First-principles data

* bcc Na(110)/rhombohedral GeTe(112̄0) stack: r²SCAN+rVV10 shortest film–substrate distance 3.03 angstrom, interface dipole (ID) -1.45 eV
* tetragonal CuAl₂(110)/rhombohedral Sb₂Te₃(0001) stack: r²SCAN+rVV10 shortest film–substrate distance 2.78 angstrom, interface dipole (ID) 0.13 eV
* fcc Pd(111)/hexagonal CaAgP(101̄0) stack: r²SCAN+rVV10 shortest film–substrate distance 2.31 angstrom, interface dipole (ID) 1.76 eV
* orthorhombic NiGe(101)/orthorhombic InS(100) stack: r²SCAN+rVV10 shortest film–substrate distance 2.16 angstrom, interface dipole (ID) -1.11 eV
* Pm-3m SrHg(110) on Pca21 Bi2MoO6(100): r²SCAN+rVV10 shortest film–substrate distance 2.40 angstrom, interface dipole (ID) -1.87 eV
* orthorhombic FeAl₆(100)/rhombohedral CdCN₂(011̄2) stack: r²SCAN+rVV10 shortest film–substrate distance 1.88 angstrom, interface dipole (ID) 0.0611 eV
* cubic PrB₆(111)/tetragonal AcOBr(001) stack: r²SCAN+rVV10 shortest film–substrate distance 3.05 angstrom, interface dipole (ID) 0.393 eV
* L10 MnPt(110)/rhombohedral Sb₂TeSe₂(0001) stack: r²SCAN+rVV10 shortest film–substrate distance 2.62 angstrom
* trigonal GeO₂(101̄1)/scheelite-type HfGeO₄(001) stack: r²SCAN+rVV10 shortest film–substrate distance 1.84 angstrom
* P6/mmm LaZn5(0001) on F-43m InSb(111)A: r²SCAN+rVV10 shortest film–substrate distance 2.73 angstrom, interface dipole (ID) 0.193 eV
* hexagonal WN(101̄2)/tetragonal BaWO₄(001) stack: r²SCAN+rVV10 shortest film–substrate distance 1.96 angstrom, interface dipole (ID) 0.922 eV
* Fm-3m Fe3Si(111) on R-3m MgAl2Se4(0001): r²SCAN+rVV10 shortest film–substrate distance 2.56 angstrom